First-principles data

DFT (r2SCAN) predicts that Pb$_{4}$Al$_{6}$O$_{12}$Te (space group I-43m) has a total spin moment of 0.00 μB/formula unit.
DFT (r2SCAN) gives filled skutterudite UFe4P12 a total spin moment of 2.00 μB/formula unit.
HSE06+D3 gives In2GeS (space group I-42d) a net magnetic moment of 0.00 μB/formula unit.
r²SCAN+rVV10 predicts that Tl$_{3}$Pb$_{2}$Br$_{8}$ (space group C2/m) has a magnetic moment per formula unit of 0.98 μB.
hybrid DFT (HSE06) gives Ni$_{3}$Pd (space group Fmmm) (remark: another spin order may be lower) a net moment per formula unit of 3.08 μB.
DFT (PBEsol) gives NiV$_{2}$O$_{6}$ (space group P2$_{1}$/c) a total magnetic moment of 0.00 μB per formula unit.
rSCAN predicts that FeCoPt (space group P3m1) (remark: another spin order may be lower) has a magnetic moment of 5.11 μB per formula unit.
DFT (r2SCAN) predicts that MnTa$_{2}$N$_{4}$ (space group Fd-3m) has a magnetic moment of 0.00 μB per formula unit.
DFT (r2SCAN) gives Li$_{2}$Ca (space group P6$_{2}$22) a total magnetic moment of 0.00 μB/formula unit.
DFT (PBE) gives FeIrP (space group Amm2) (remark: another spin order may be lower) a total magnetic moment of 2.06 μB per formula unit.
PBE+U predicts that Gd$_{4}$Pd$_{3}$Bi$_{8}$ (space group P-4m2) has a net magnetic moment of 0.00 μB per formula unit.
DFT (r2SCAN) predicts that NbTe$_{2}$ (space group P6$_{3}$/mmc) (remark: the magnetic order is undecided) has a net moment per formula unit of 0.00 μB.
DFT (r2SCAN) predicts that LiCoAs (space group P4/nmm) has a net magnetic moment of 0.00 μB per formula unit.
r²SCAN+rVV10 gives MgNi(OH)$_{6}$ (space group P1) a magnetic moment of 0.00 μB per formula unit.
DFT (r2SCAN) gives NpHfC2 (space group R-3m) a magnetic moment per formula unit of 0.00 μB.
DFT (r2SCAN) predicts that MgGa2SiN4 (space group I-42m) has a magnetic moment of 0.00 μB/formula unit.